First-principles data

Formula; Space group; Functional; Result
AuSbAs2; #122; DFT (PBEsol); "volume of the conventional unit cell (Z = 4) 427.7 Å³; volume per atom 26.73 Å³"
AlPS2Se2; #1; DFT (r2SCAN); "unit-cell volume 149.1 Å³; number of formula units Z 1"
CaY2ZrAs4; P2/m; DFT (r2SCAN); "volume of the conventional unit cell (Z = 1) 189.8 Å³; volume per atom 23.72 Å³"
AgCu5P; #123; DFT (PBEsol); unit cell volume (7 atoms) 91.55 Å³
Cd2SeTe; #160; DFT (r2SCAN); "unit cell volume (hexagonal axes) 383.6 Å³; number of formula units Z 3"
ScIn3GaN5; R3m; DFT (r2SCAN); "volume of the unit cell (hexagonal axes) 435.3 Å³; number of atoms in the cell 30"
CuAg; #51; EAM (force field); "conventional cell volume 59.62 Å³; number of formula units Z 2"
Pd2LaSbP; #129; DFT (PBEsol); "cell volume V (10 atoms) 198.7 Å³; volume per atom 19.87 Å³"
HgCd4SeTe4; #8; MACE-MPA-0 (machine-learned potential); "unit cell volume 707.8 Å³; number of atoms in the cell 20"
RuSrSi2; #11; r2SCAN+rVV10; unit cell volume (8 atoms) 152.9 Å³
MnCo3Se4; P-43m; DFT (PBEsol); cell volume (Z = 1) 139.9 Å³
Al2GaIn3Sb6; #21; DFT (r2SCAN); "cell volume V 771.3 Å³; number of atoms in the cell 24"